Computed values

We ran BEEF-vdW on ordered Mg0.5Cd0.5Te [R3m] (ε_[0001] = -3%, uniaxial) and found that its volume per atom is 35.5 A^3/atom.
We ran DFT-HSE06 on a random alloy of Ge0.5Ti0.5O2 [P42/mnm] and found that its computed band gap is 3.33 eV.